formula & space group & method & result \\
\hline
Ag3InGeO5 & P2_1/m, #11 & r2SCAN+rVV10 & unit cell volume 526.4 Å³; number of formula units Z 4; volume per atom 13.16 Å³ \\
face-centered cubic Au & - & revPBE & unit cell volume 73.23 Å³; number of atoms in the cell 4; volume per atom 18.31 Å³ \\
Ta3NbNi4 & I4mm, #107 & r²SCAN & unit cell volume 228.6 Å³; number of formula units Z 2 \\
Co3Ag & Pmmm, #47 & PBEsol & unit cell volume 48.28 Å³; number of formula units Z 1 \\
ordered Zr2Ga0.5Al0.5C & P-6m2, #187 & r²SCAN & unit cell volume (8 atoms) 137.6 Å³; volume per atom 17.20 Å³ \\
PbAl9P9Te2S36 & P1, #1 & r2SCAN+rVV10 & unit cell volume (57 atoms) 1432 Å³ \\
Rh5CoAl6 & Cmmm, #65 & r²SCAN & unit cell volume 310.0 Å³; number of formula units Z 2 \\
GdAlBr & P-3m1, #164 & r2SCAN+rVV10 & unit cell volume 164.5 Å³; number of atoms in the cell 6 \\
CePt3B & P4mm, #99 & r²SCAN & unit cell volume 82.10 Å³; number of atoms in the cell 5 \\
Na2BaMg(PO4)2 & P-3 & r²SCAN & unit cell volume 169.4 Å³; number of atoms in the cell 14 \\
AuSb2 & Pa-3, #205 & PET-OMAD-S (machine-learned potential) & unit cell volume 297.1 Å³; number of formula units Z 4 \\
Co3IrSi8 & Cmmm, #65 & PBEsol & unit cell volume (24 atoms) 315.7 Å³ \\